Calculated properties

[r2SCAN] MgGa3SnP5 (C222_1, #20): formation energy per atom = -0.45 eV atom⁻¹
[r²SCAN+rVV10] film of MgS(100) on cubic ZrO2(110), coincidence cell 2: ideal work of separation = 0.995 J/m^2, shortest interatomic distance across the interface = 1.97 angstrom, interface dipole (ID) = 1.03 eV
[r²SCAN+rVV10] La4SBr5 (C2/m): (ρλ)_max (worst transport axis) = 724 ×10⁻¹⁶ Ω m²
[r2SCAN] Au2O3 (Fdd2, #43), 300 K: phononic part of the thermal conductivity for heat flow along the crystallographic a axis = 51 W/m·K, κ_L,b = 38 W/m·K, lattice part of the thermal conductivity along c = 19 W/m·K
[r2SCAN] Mn2Pu5S12 (C2/m, #12): μ_0M_s = 0.80 T, Fermi-level spin polarization = 100 %
[PET-OMat-S (machine-learned potential)] Ag2InBSe4 (I-4) (remark: without LO-TO splitting): highest Γ-point phonon frequency = 514 1/cm
[r²SCAN shifted to the HSE06 gap+SOC] Tl2CuI3 (Pnnm): theoretical absorption onset relative to the band gap = 0.53 eV, direct absorption edge (α = 10 μm⁻¹) = 3.05 eV, direct absorption coefficient at 589 nm = 0.00 per μm, limiting efficiency of a 0.5-micrometre-thick solar cell based on the direct absorption spectrum = 8.7 %
[r2SCAN] Li3NbO4 (I-42m, #121): directionally averaged hole effective mass (harmonic mean) = 2.207 m₀
[r2SCAN] Cr4GeAsN2 (P-6m2, #187): density of states at the Fermi level = 0.15 per eV per atom
[r²SCAN+rVV10] a-La0.5Al0.4Hf0.1OxNy (N/(N+O) = 0.31) (remark: a learned potential made the glass): harmonic phonon specific heat at 500 K = 0.439 kJ/(kg K), harmonic phonon specific heat at 600 K = 0.454 kJ/(kg K)
[r²SCAN+rVV10] (101)-oriented ScAsS3 surface (Pnma, #62), terminated by As over S and S, from the bulk band edges: surface electron affinity (EA) = 4.25 eV
[r²SCAN+rVV10] BiGaTe (Pm, #6), 300 K: median free path ℓ of the phonons that carry heat = 30 nm, median group velocity v_g of the heat carriers = 1.2 km s⁻¹, median relaxation time τ of the heat carriers = 28 ps
[PBEsol] Ta2GaC (R3m, #160): frequency of the lowest Γ-point optical mode (negative values denote imaginary frequencies) = 110.8 1/cm, phonon-limited in-plane resistivity ρ_ab at room temperature = 11.53 μΩ cm, 300 K lattice-scattering resistivity along c = 61.51 μΩ cm, total EPC strength λ = 0.368, electronic mean free path at room temperature = 8.710 nm
[r2SCAN] zinc-blende GaAs, arsenic vacancy adjacent to a silicon-for-arsenic substitution: transition level (2+/0) above E_v = 0.05 eV, transition level (0/2-) above E_v = 0.82 eV
[r²SCAN+rVV10] Rb5NaO2Se (P4/mmm, #123): Na–O nearest-neighbor distance = 2.16 angstrom, Rb–O nearest-neighbor distance = 2.77 angstrom, Rb–Se nearest-neighbor distance = 3.57 angstrom
[r²SCAN+U] BaSrCeCrO6 (P1, #1): Cr–O nearest-neighbor distance = 1.87 angstrom, Ce–O nearest-neighbor distance = 2.19 angstrom, Sr–O nearest-neighbor distance = 2.61 angstrom, Ba–O nearest-neighbor distance = 2.73 angstrom
[r²SCAN+rVV10] GeS (Cmcm, #63): ρ = 3.631 g/cm3, average nearest-neighbor distance = 2.239 angstrom, a = 3.429 angstrom, lattice parameter b = 13.48 angstrom, lattice constant c = 4.142 angstrom, average S-site bond length (2 nearest neighbors) = 2.239 angstrom; vs experiment: GeS (amorphous): density = 3.31 g/cm³
[r2SCAN] Sc3PdIn3Ge2 (P-62m): K_0 = 92 GPa
[HSE06] FeCm3O6 (Cmc21): theoretical energy gap = 3.70 eV
[r²SCAN+SOC] tetragonal BaCu2S2, conduction-band electrons (remark: The undoped crystal's own electrons and holes change the coefficient by 10 μV/K or more up to 10¹⁹ per cm³ at 900 K, and the second set's often at heavier doping and lower temperature too. Those values hang on the gap, and on giving electrons and holes the same relaxation time. r2SCAN usually makes a gap too narrow. HSE06 gives these bands a gap of 1.45 eV): S (600 K, doping 1e+18 cm⁻³) = -504 μV/K, S (600 K, doping 1e+19 cm⁻³) = -315 μV/K, S (600 K, doping 1e+20 cm⁻³) = -145 μV/K
[HSE06] BaSi2TeO8 (C2/m, #12): theoretical energy gap = 4.48 eV
[r²SCAN+SOC] CuSi2P3 (Cc, #9), conduction-band electrons (remark: The undoped crystal's own electrons and holes change the coefficient by 10 μV/K or more up to 10¹⁸ per cm³ at 600 K and up to 10¹⁹ at 900 K, and the second set's often at heavier doping and lower temperature too. Those values hang on the gap, and on giving electrons and holes the same relaxation time. r2SCAN usually makes a gap too narrow. HSE06 gives these bands a gap of 0.98 eV): S (300 K, doping 1e+18 cm⁻³) = -465 μV/K, S (300 K, doping 1e+19 cm⁻³) = -270 μV/K, S (300 K, doping 1e+20 cm⁻³) = -111 μV/K, S (300 K, doping 1e+21 cm⁻³) = -36 μV/K
[r²SCAN+rVV10 with HSE06 band edges] CsF(100)/BaSnO3(100), coincidence cell 2: valence band offset of CsF with respect to BaSnO3 = -1.97 eV, conduction band offset of CsF with respect to BaSnO3 = 2.80 eV
[r2SCAN] LaZrO2N (Pnma, #62), 600 K: 50% quantile of the κ_L-weighted phonon frequency distribution = 64 1/cm, 90% quantile of the κ_L-weighted phonon frequency distribution = 350 1/cm